DFT results

[PET-OMat-S (machine-learned potential)] ORb2 in R-3m: unit cell volume (hexagonal axes) = 307.3 Å³, number of atoms in the cell = 9